First-principles data

Task: estimate the PBEsol result for SnPd2Ca2 (Immm, orthorhombic).
Answer: cell volume per atom 22.3 Å³/atom

Task: estimate the r²SCAN result for the (101) surface of Ga3PtY4 (Imm2, orthorhombic) (top layer Y, then Ga, Y and Pt and, on the other side, top layer Y, then Ga, Y and Ga).
Answer: average surface energy 1.37 J m-2 and tensile surface stress averaged over both faces and all in-plane directions 1.5 N/m

Q: What does r²SCAN give for GaHf4Si (P4/mcc, tetragonal)?
A: The real part ε1 of the complex permittivity for 633 nm light is 2.9 and the optical dielectric constant (imaginary part, 633 nm) is 14.

Task: estimate the r²SCAN result for HfZrAl (P63/mmc).
Answer: average Bader volume of Hf 20.0 Å3, average Bader volume of Zr 18.0 Å3 and average Bader volume of Al 22.4 Å3

Task: estimate the GW (G0W0@r2SCAN) result for Tl2O (R-3m).
Answer: calculated Eg^dir 1.19 eV, QP weight at the VBM 0.71, quasi-particle pole strength at the conduction band bottom 0.79, calculated Eg (with SOC) 0.97 eV and calculated minimum direct band gap with spin-orbit coupling 1.08 eV

Q: What does r²SCAN give for Ta4GeC2N (P-6m2, hexagonal)?
A: The Fermi-level DOS including spin-orbit effects is 0.32 per eV per atom.

Task: estimate the r2SCAN+rVV10 result for Hg2In2PaI6 (C2/m).
Answer: net spin moment 0.00 μ_B/atom

Task: estimate the r2SCAN+rVV10 with HSE06 band edges result for N on Se's site in Rb2Se2 (P-62m) (site 2e at 0 0 0.3, in the growth that favours it most) (remark: further charges may be stable).
Answer: ΔEf(q = +1) with the Fermi energy at the VBM 3.07 eV and ΔEf(q = 0) with the Fermi energy at the VBM 4.00 eV